Formula; Space group; Theory; Result
PtNi₃Nb₂; C2; DFT (PBEsol); unit cell volume (12 atoms) 161.3 Å³
LuBa₂LiSi₂; Pmc2₁; r²SCAN+rVV10; "unit cell volume (Z = 2) 350.2 Å³; volume per atom 29.18 Å³"
MnNaAs; P4/nmm; r²SCAN+rVV10; "cell volume 120.9 Å³; number of formula units Z 2"
alpha-aluminium oxide; -; r²SCAN+rVV10; "volume of the unit cell (hexagonal axes) 253.8 Å³; number of formula units Z 6"